Computed values

r2SCAN+rVV10 run on amorphous As-Se-Ge (35 at.% Se and 27 at.% Ge, balance As) (remark: a learned potential made the glass) finished: vibrational entropy at 300 K = 4.63 k_B per atom, zero-point energy = 28.5 meV/atom
r²SCAN run on Cu3CrO6 (R-3) finished: vibrational entropy (50 K) = 11 J/(mol K), vibrational entropy (100 K) = 46 J/(mol K), vibrational entropy (200 K) = 127 J/(mol K), vibrational entropy (298 K) = 199 J/(mol K), vibrational entropy (600 K) = 352 J/(mol K), vibrational entropy (1000 K) = 474 J/(mol K)
PBEsol+DMFT run on Ti2Sn (P63/mmc) finished: electronic heat capacity coefficient γ = 2.103 mJ/(mol K²)
PBEsol+DMFT run on HfZrTiVTe8 (Cm) finished: electronic heat capacity coefficient γ = 65.87 mJ/(mol K²)
r²SCAN run on La5Ir2Ag2 (Cmce) finished: energy above hull = 45 meV/atom, cohesive energy = 4.93 eV/atom, states at Fermi level = 1.05 per eV per atom, unenhanced Sommerfeld coefficient = 22.23 mJ/(mol K²), density = 8.55 g/cm³, formation energy with spin-orbit coupling = -0.512 eV/atom
r²SCAN run on Ca2Ni5Cu5 (Pmmm) finished: energy above hull = 2 meV/atom, cohesive energy = 4.01 eV/atom, states at Fermi level = 0.47 per eV per atom, unenhanced Sommerfeld coefficient = 13.3 mJ/(mol K²), density = 6.89 g/cm³
PBEsol+DMFT run on Pt2CoAl3 (P4/mmm) finished: electronic heat capacity coefficient γ = 9.972 mJ/(mol K²)
PBEsol+DMFT run on 211 MAX phase Nb2AlC finished: electronic heat capacity coefficient γ = 4.448 mJ/(mol K²) [experiment: Sommerfeld coefficient 6 mJ/(mol K²) (MAX phase, low-temperature heat capacity)]
r²SCAN run on Ba3Ag2Sn4 (C2/m) finished: energy above hull = 14 meV/atom, cohesive energy = 3.39 eV/atom, states at Fermi level = 0.60 per eV per atom, unenhanced Sommerfeld coefficient = 12.69 mJ/(mol K²), density = 6.01 g/cm³, formation energy with spin-orbit coupling = -0.624 eV/atom
PBEsol+DMFT run on Ni7Ag (Fm-3m) finished: electronic heat capacity coefficient γ = 173.12 mJ/(mol K²)
PBEsol+DMFT run on Co3Ni (Pm-3m), under 3 GPa pressure finished: electronic heat capacity coefficient γ = 76.92 mJ/(mol K²)
r²SCAN run on LiHoSe2 (R-3m) finished: vibrational entropy (50 K) = 17.6 J/(mol K), vibrational entropy (100 K) = 54.8 J/(mol K), vibrational entropy (200 K) = 112.0 J/(mol K), vibrational entropy (298 K) = 149.6 J/(mol K), vibrational entropy (600 K) = 217.6 J/(mol K), vibrational entropy (1000 K) = 268.4 J/(mol K)
PBEsol+DMFT run on SrCaCuO2F2 (Cmcm) (remark: doubtful: the run may have ended in a false, metastable or unconverged electronic or spin state) finished: electronic heat capacity coefficient γ = 5.600 mJ/(mol K²)
PBEsol+DMFT run on PtCoAl (P-62m) finished: electronic heat capacity coefficient γ = 30.18 mJ/(mol K²)
r²SCAN run on NaCuC2 (P4/mmm) finished: vibrational entropy (50 K) = 14.0 J/(mol K), vibrational entropy (100 K) = 37.2 J/(mol K), vibrational entropy (200 K) = 76.0 J/(mol K), vibrational entropy (298 K) = 105.2 J/(mol K), vibrational entropy (600 K) = 164.0 J/(mol K), vibrational entropy (1000 K) = 211.2 J/(mol K)
r²SCAN run on ordered Hf0.25Ti0.75As0.5P0.5 (P3m1) finished: energy above hull = 5 meV/atom, cohesive energy = 5.38 eV/atom, states at Fermi level = 0.35 per eV per atom, unenhanced Sommerfeld coefficient = 1.64 mJ/(mol K²), density = 6.57 g/cm³, formation energy with spin-orbit coupling = -1.261 eV/atom
r2SCAN+rVV10 run on amorphous Hf-Si-Ta-O (cation ratio Hf:Si:Ta = 89:6:5) (remark: a learned potential made the glass) finished: vibrational entropy at 300 K = 2.42 k_B per atom, zero-point energy = 69.8 meV/atom
r²SCAN run on NbNi2Al5 (I4/mmm) finished: energy above hull = 28 meV/atom, cohesive energy = 4.77 eV/atom, states at Fermi level = 0.28 per eV per atom, unenhanced Sommerfeld coefficient = 5.36 mJ/(mol K²), density = 5.19 g/cm³
harmonic phonons (r2SCAN+U, with PBEsol+U's Born charges) run on spessartine garnet Mn3Al2Si3O12 finished: vibrational entropy at 298 K by r2SCAN+U = 294 J/(mol K), harmonic heat capacity at 298 K by r2SCAN+U = 334 J/(mol K), lowest phonon among the waves that double the cell (negative if imaginary) by r2SCAN+U = 98 cm⁻¹, ratio of the lowest phonon gap's upper edge to its lower (1 if there is no gap) by r2SCAN+U = 1.23, highest phonon at Γ without the LO shift by r2SCAN+U = 1030 cm⁻¹, most imaginary phonon (negative, or 0 if there is none) by r2SCAN+U = 0 cm⁻¹ [experiment: standard entropy 335.3 J/(mol K) (spessartine, 298 K)]
r²SCAN run on PuCoC2 (Amm2) finished: energy above hull = 6 meV/atom, cohesive energy = 6.02 eV/atom, states at Fermi level = 0.32 per eV per atom, unenhanced Sommerfeld coefficient = 3.00 mJ/(mol K²), density = 11.04 g/cm³, formation energy with spin-orbit coupling = -0.224 eV/atom
r²SCAN run on NiRh4Zn2Ge (P4/mmm) finished: energy above hull = 34 meV/atom, cohesive energy = 4.55 eV/atom, states at Fermi level = 0.28 per eV per atom, unenhanced Sommerfeld coefficient = 5.28 mJ/(mol K²), density = 10.65 g/cm³
r2SCAN+rVV10 run on amorphous (Al0.5Bi0.5)2O3 (remark: a learned potential made the glass) finished: vibrational entropy at 300 K = 2.60 k_B per atom, zero-point energy = 69.6 meV/atom
PBEsol+DMFT run on ordered CuFeCoSn0.5Ge1.5 (Pmm2) finished: electronic heat capacity coefficient γ = 17.320 mJ/(mol K²)
r²SCAN run on SrAg2RhF8 (P2/m) finished: vibrational entropy (50 K) = 42 J/(mol K), vibrational entropy (100 K) = 118 J/(mol K), vibrational entropy (200 K) = 251 J/(mol K), vibrational entropy (298 K) = 349 J/(mol K), vibrational entropy (600 K) = 544 J/(mol K), vibrational entropy (1000 K) = 694 J/(mol K)
a learned potential, harmonic, at constant volume, on a structure that the potential relaxed and DFT didn't run on Co2BeAl4 (Cmmm) finished: harmonic heat capacity at 298 K by a learned potential = 148.4 J/(mol K)
r2SCAN+U run on MnTe2O5 (Pbcn) finished: vibrational entropy (50 K) = 20.8 J/(mol K), vibrational entropy (100 K) = 62.4 J/(mol K), vibrational entropy (200 K) = 137.6 J/(mol K), vibrational entropy (298 K) = 196.8 J/(mol K), vibrational entropy (600 K) = 319.2 J/(mol K), vibrational entropy (1000 K) = 416.8 J/(mol K)
PBEsol+DMFT run on TbRh2Ge2 (I4/mmm) finished: electronic heat capacity coefficient γ = 7.015 mJ/(mol K²)
PBEsol+DMFT run on Ta3Co7MoAl (P3m1) finished: electronic heat capacity coefficient γ = 51.38 mJ/(mol K²)
r²SCAN run on Zr3V3C (Fd-3m) finished: vibrational entropy (50 K) = 15.4 J/(mol K), vibrational entropy (100 K) = 62.3 J/(mol K), vibrational entropy (200 K) = 146.3 J/(mol K), vibrational entropy (298 K) = 206.5 J/(mol K), vibrational entropy (600 K) = 322.0 J/(mol K), vibrational entropy (1000 K) = 409.5 J/(mol K)
r²SCAN run on LaSn (Cmcm) finished: vibrational entropy (50 K) = 14.6 J/(mol K), vibrational entropy (100 K) = 39.2 J/(mol K), vibrational entropy (200 K) = 70.6 J/(mol K), vibrational entropy (298 K) = 89.8 J/(mol K), vibrational entropy (600 K) = 124.4 J/(mol K), vibrational entropy (1000 K) = 149.8 J/(mol K)
r²SCAN run on compound Pd2In finished: volume change on forming from the elements = -11.7 %, heat of formation = -166.8 kJ/mol, energy above competing phases = -3.9 kJ/mol, Young's modulus = 104 GPa, bulk modulus = 146 GPa, shear modulus = 38 GPa
r2SCAN, quasi-harmonic to first order, at constant pressure, with the electrons' part, if any run on Sr4Os6O19 (I23) finished: heat capacity at constant pressure at 300 K by r2SCAN = 557 J/(mol K)